Simulation summary

| Compound | Space group | System | Theory | Remark | Result |
|---|---|---|---|---|---|
| K₅AgO₂S | #123 | point defect F_O | HSE06 hybrid DFT | - | donor level (0/+1) above E_v 2.25 eV; donor level (0/+1) below E_c 0.69 eV; acceptor level (-1/0) above E_v 2.69 eV; acceptor level (-1/0) below E_c 0.24 eV |
| C₆H₄Ag₂N₈ | #33 | point defect V_N, 4a (0.15, 0.28, 0.47) | r2SCAN+rVV10 with HSE06 band edges | further charges may be stable; Its formation energy is below zero at every Fermi level, so either the crystal takes up this defect in bulk, or a competing phase that would limit it isn't listed | donor level (0/+1) above E_v 1.91 eV; donor level (0/+1) below E_c 0.93 eV |
| Ba₃S₄I₂ | #15 | point defect Te_I | HSE06 hybrid DFT | - | transition level (-1/+1) above E_v 0.88 eV; transition level (-1/+1) below E_c 2.37 eV |
| delafossite CuInO₂ | #166 | point defect Mg_Cu | r2SCAN with HSE06 band edges | - | donor level (0/+1) above E_v 1.59 eV; donor level (0/+1) below E_c 0.10 eV |